{"formula": "CuTaO₃", "sg": "C2/m", "xc": "DFT-r2SCAN", "elastic constant C46 [GPa]": -7.7}
{"formula": "double perovskite Ba₂ScSbO₆", "case": "substitutional W impurity at the Sb site (WSb)", "xc": "r²SCAN with HSE06 band edges", "unpaired-spin count for q = +1": 0.00, "unpaired-spin count for q = 0": 1, "unpaired-spin count for q = -1": 2, "unpaired-spin count for q = -2": 3}
{"formula": "Al₇BN₈", "sg": "Cm", "case": "substitutional Sb impurity at the Al site (SbAl), 4b (0.34 0.24 0.17), allowed μ_i giving the lowest defect E_form", "xc": "r²SCAN with HSE06 band edges", "ΔE_f(q = +2) with the Fermi energy at the VBM [eV]": -1.32, "ΔE_f(q = +1) with the Fermi energy at the VBM [eV]": 1.45, "ΔE_f(q = 0) with the Fermi energy at the VBM [eV]": 4.42, "ΔE_f(q = -1) with the Fermi energy at the VBM [eV]": 9.16, "ΔE_f(q = -2) with the Fermi energy at the VBM [eV]": 13.51, "ΔE_f(q = -3) with the Fermi energy at the VBM [eV]": 19.00}
{"formula": "Sr₂RuGa₆", "sg": "P-3", "case": "substitutional In impurity at the Ga site (InGa), 1 of 18 replaced", "xc": "DFT-r2SCAN", "a-axis lattice constant [Å]": 6.056, "cell parameter along the c axis [Å]": 5.856, "⟨d⟩ from the doped site to its 3 NNs [Å]": 2.795, "change in cell volume per atom [%]": 1.708}
{"formula": "KNi₅Ge₃", "sg": "P4/mmm", "xc": "DFT-r2SCAN", "D_calc [g cm⁻³]": 6.84, "cohesive energy E_c [eV atom⁻¹]": 4.15, "density of states at the Fermi level [per eV per atom]": 0.563}
{"formula": "Ca₂GaSbO₆", "sg": "P2₁/c", "case": "T = 300 K", "xc": "DFT-r2SCAN", "cubic anharmonicity of the forces at classical thermal amplitudes as a percentage of the harmonic term": 15, "four-phonon share of heat-carrying phonon scattering in per cent": 8, "percentage of lattice thermal conductivity from wave-like tunnelling": 9}
{"formula": "Mg5AgAu6", "sg": "Immm", "xc": "DFT-r2SCAN", "principal EFG component V_zz at the Ag site [×10²¹ V/m²]": -0.23, "quadrupole asymmetry parameter for silver": 0.30}
{"formula": "wurtzite-stannite Cu₂MgSiS₄", "case": "S vacancy defect (VS), Wyckoff site 2a, x = 0, y = 0.36, z = 0.89", "xc": "r²SCAN with HSE06 band edges", "remark": "further charges may be stable", "zero-phonon line energy E_ZPL for capture of an electron by the defect with charge +2 [eV]": 2.21, "structural relaxation energy after a defect of charge +2 captures an electron [eV]": 0.37, "mean phonon energy of the q → q − 1 electron-capture transition with q = +2 [meV]": 38, "Huang–Rhys factor S (lower bound, electron capture, q = +2)": 9.7, "classical activation energy for non-radiative electron capture by a centre of charge +2 [eV]": 2.26, "E_em (radiative e⁻ capture, initial charge +2) [eV]": 1.84}
{"formula": "Ti₆PNS₁₃", "sg": "R3", "xc": "r²SCAN+rVV10, harmonic", "r2SCAN wavenumber of the lowest Γ-point optical phonon (negative when imaginary) [cm-1]": 87, "highest optical phonon frequency at the Gamma point calculated with r2SCAN without LO/TO splitting [cm-1]": 600, "DFT (r2SCAN) frequency of the lowest-lying period-doubling lattice mode (imaginary taken as negative) [cm-1]": -23, "frequency of the most unstable phonon mode from r2SCAN (negative, or 0 if all modes are stable) [cm-1]": -23, "phonon cutoff frequency from r2SCAN [cm-1]": 620}
{"formula": "MgHgSe₂", "sg": "Cc", "xc": "DFT-r2SCAN", "cell volume per atom [Å^3/atom]": 27.8}
{"formula": "Co₂AuSe₄", "sg": "Fd-3m", "xc": "DFT-HSE06", "calculated energy gap including spin-orbit interaction [eV]": 0.00}
{"formula": "MgZn₄In", "sg": "F-43m", "xc": "DFT-r2SCAN", "remark": "metallic, and in good metals electrons carry most of the heat", "bulk/shear modulus ratio": 12.4, "longitudinal wave speed c_L [km/s]": 3.42, "transverse speed of sound [km/s]": 0.92, "average sound speed v_avg [km/s]": 1.05, "Debye temp. [K]": 122, "minimum lattice thermal conductivity [W m-1 K-1]": 0.44}